ordered In0.2Ga0.8As0.8Sb0.2 (010) (Cm), thickness t = 6.2 Å by HSE06 => calculated Eg 0.79 eV
NaLi2AlS3 (Pnma) by HSE06+D3 => calculated Eg 4.94 eV
CaFe2O4-type strontium indate, with r2SCAN cell and atomic positions by QSGW => calculated Eg 5.06 eV; vs expt.: band gap = 3.6 eV (tunnel structure)
Ag3TaSe4 (P-43m) by DD-r2SCANH with spin-orbit coupling => calculated Eg 2.96 eV
Ge4C (110) (C2/m), thickness t = 3.6 Å by BEEF-vdW => calculated Eg 0.00 eV
CaPd4Sn12 (Im-3) by r2SCAN => calculated Eg 0.00 eV
4H-zinc sulfide (P63mc) by HSE06 => calculated Eg 3.41 eV; vs expt.: band gap = 3.85 eV (4H)
PdPtSb (Pnma) by r2SCAN => calculated Eg 0.00 eV
Fe2Co (P-3m1), under biaxial strain of +3% in the (0001) plane by LDA => calculated Eg 0.00 eV
CsNpOsO6 (Imma) by HSE06 => calculated Eg 1.48 eV
In3LaY2Ga3 (Amm2) by SCAN => calculated Eg 0.00 eV
PbSnBr4 (C2/m) by HSE06 => calculated Eg 2.70 eV